Calculated properties

At the MACE-MPA-0 (machine-learned potential) level, TaZrN2 [P-6] shows a unit cell volume of 147.7 Å³, a number of formula units Z of 3 and a volume per atom of 12.30 Å³.